Crystal	Symmetry	Functional	Result
SnPtSc	P6₃mc	PET-MAD-S 1.6 (machine-learned potential)	cell volume V (Z = 2) 120.9 Å³
Hf₃Ba₄S₁₀	I4/mmm	GGA-PBEsol	unit cell volume (34 atoms) 852.7 Å³
AlCuRu₂	Pmn2₁	MACE-MPA-0 (machine-learned potential)	volume of the conventional unit cell (8 atoms) 107.3 Å³
Ti₃HfS₈	Cmmm	GGA-PBE	unit cell volume 493.7 Å³; number of formula units Z 2; volume per atom 20.57 Å³